1. HgZn3Se4 in Pmn21, Se vacancy, site 2a at 0 0.16 0.4: HSE06 (remark: further charges may be stable) charge-state transition level (0/2+) referenced to the VBM 0.75 eV, charge-state transition level (0/2+) under the CBM 0.94 eV
2. orthorhombic calcium zirconium oxide, Vac_Ca: r2SCAN with HSE06 band edges (remark: further charges may be stable) charge-state transition level (3+/4+) referenced to the VBM 0.01 eV, charge-state transition level (3+/4+) under the CBM 5.63 eV, charge-state transition level (2+/3+) referenced to the VBM 0.78 eV, charge-state transition level (2+/3+) under the CBM 4.87 eV, charge-state transition level (2−/2+) referenced to the VBM 1.22 eV, charge-state transition level (2−/2+) under the CBM 4.42 eV